formula, symmetry, functional, result
MoO(OH)3, P1, r2SCAN+D4, unit cell volume (8 atoms) 76.88 Å³
Bi3InS6, Cmc2_1, DFT (r2SCAN), unit cell volume 1023 Å³; number of formula units Z 4
L21 Au2ZrIn, -, r2SCAN+rVV10, unit cell volume 306.2 Å³; number of formula units Z 4
In4PN2Sb, P-4m2, DFT-PBEsol, unit cell volume 174.3 Å³; number of atoms in the cell 8; volume per atom 21.79 Å³
InGa2Te3, C2/m, DFT (r2SCAN), unit cell volume (24 atoms) 817.2 Å³; volume per atom 34.05 Å³
MoSeS (molybdenum sulfoselenide), C2/m, PBE+D3(BJ), unit cell volume (24 atoms) 444.9 Å³
MgHgSe2, I-42d, hybrid DFT (HSE06), unit cell volume (16 atoms) 445.4 Å³
rock-salt germanium(II) selenide, -, PET-OMat-S (machine-learned potential), unit cell volume (Z = 4) 182.3 Å³